{"compound": "monoclinic AcBeBrF4", "space_group": "#12", "method": "DFT (r2SCAN)", "electron effective mass along b [m0]": 0.45, "electron effective mass along an axis tilted 2 degrees from [101] [m0]": 0.50, "m_e* (22° from [001]) [m0]": 0.53}
{"compound": "monoclinic sodium ytterbium chromium oxide Na3Yb2CrO6", "space_group": "#12", "method": "r2SCAN+U", "electron effective mass along [100] [m0]": 18, "electron effective mass along b [m0]": 18}
{"compound": "trigonal CaTaSbO6", "space_group": "#163", "method": "DFT (r2SCAN)", "effective mass of conduction electrons within the a–b plane [m0]": 0.61, "effective electron mass in the c direction [m0]": 15}
{"compound": "C17H14O5S", "space_group": "P-1", "method": "r2SCAN+rVV10", "electron effective mass along an axis tilted 2 degrees from [1−10] [m0]": 1.8, "electron effective mass along an axis tilted 3 degrees from [110] [m0]": 4.8}
{"compound": "orthorhombic copper nickel platinum oxide CuNiPt2O6", "space_group": "#65", "method": "r2SCAN+U", "electron effective mass along [100] [m0]": 3.1, "electron effective mass along b [m0]": 3.1, "effective electron mass in the c direction [m0]": 6.4}
{"compound": "orthorhombic calcium indium antimonide Ca11InSb9", "space_group": "#45", "method": "r2SCAN+rVV10", "electron effective mass along b [m0]": 0.81, "effective electron mass in the c direction [m0]": 1.5, "electron effective mass along [100] [m0]": 6.6}
{"compound": "orthorhombic potassium copper plutonium sulfide KCuPuS3", "space_group": "#63", "method": "DFT (r2SCAN)", "electron effective mass along [100] [m0]": 4.2, "effective electron mass in the c direction [m0]": 6.2}
{"compound": "monoclinic rubidium sodium thallium chloride Rb2NaTl3Cl6", "space_group": "#12", "method": "r2SCAN+rVV10", "electron m* at 6° relative to the a axis [m0]": 0.47, "electron effective mass along b [m0]": 0.50, "electron effective mass in a direction tilted 6 degrees from the perpendicular to the ab plane [m0]": 0.67}
{"compound": "triclinic C22H36N6NiO2S4", "space_group": "#2", "method": "r2SCAN+rVV10", "electron effective mass along an axis tilted 9 degrees from [1−10] [m0]": 4.9, "electron effective mass along an axis tilted 17 degrees from [11−1] [m0]": 29}
{"compound": "monoclinic TcBr3Cl", "space_group": "#9", "method": "r2SCAN+rVV10", "m_e* (5° from [001]) [m0]": 6.2, "electron effective mass along b [m0]": 9.5, "conduction-band effective mass 5° off the bc-plane normal [m0]": 16}
{"compound": "Ag14Mn2Te9", "space_group": "P-1", "method": "r2SCAN+rVV10", "effective electron mass at 30° to the b* axis [m0]": 0.058, "electron m* at 16° relative to the a axis [m0]": 0.095, "electron effective mass along an axis tilted 7 degrees from [111] [m0]": 0.11}
{"compound": "KH3Se2O6", "space_group": "Pbcn", "method": "r2SCAN+rVV10", "electron effective mass along [100] [m0]": 1.1, "effective electron mass in the c direction [m0]": 1.4, "electron effective mass along b [m0]": 1.8}
{"compound": "triclinic Li2Ag(CO3)2", "space_group": "#2", "method": "DFT (r2SCAN)", "electron m* at 2° relative to the a axis [m0]": 6.0}
{"compound": "monoclinic C12H18N2O4", "space_group": "#4", "method": "r2SCAN+rVV10", "electron effective mass along b [m0]": 13, "electron effective mass along [100] [m0]": 28}
{"compound": "rhombohedral C8H24As6BiN2RbS12", "space_group": "#148", "method": "r2SCAN+rVV10", "effective mass of conduction electrons within the a–b plane [m0]": 0.49, "effective electron mass in the c direction [m0]": 4.3}
{"compound": "tetragonal sodium mercury tin selenide Na2HgSnSe4", "space_group": "#82", "method": "r2SCAN+rVV10", "effective mass of conduction electrons within the a–b plane [m0]": 0.25, "effective electron mass in the c direction [m0]": 0.24}